## CrGeOS (Cm, no. 8)
r²SCAN results
Curie Weiss temperature: -296 K